{"formula": "CaZn5O6", "sg": "P3m1", "xc": "r2SCAN", "calculated Eg^dir [eV]": 1.240}
{"formula": "CdSnP₂ chalcopyrite", "case": "under +4.5% shear between [110] and [001]", "xc": "PBEsol", "calculated Eg^dir [eV]": 0.229, "lab value": "unstrained CdSnP2 (chalcopyrite, I-42d): band gap 1.16 eV"}
{"formula": "PbAs₂S₄", "sg": "R-3m", "xc": "r2SCAN", "calculated Eg^dir [eV]": 1.111}
{"formula": "AgZnAsO₄", "sg": "I-4", "xc": "r²SCANh+SOC", "calculated Eg^dir [eV]": 2.912}